Simulation summary

| Crystal | Space group | Method | Axial thermal expansivity (1/a)(da/dT) at 300 K [×10⁻⁶ K⁻¹] | Linear thermal expansion coefficient αb at 300 K [×10⁻⁶ K⁻¹] | αc(300 K) [×10⁻⁶ K⁻¹] |
|---|---|---|---|---|---|
| tetragonal BeSnP2 | I-42d | r2SCAN meta-GGA | 5.1 | 5.1 | 6.4 |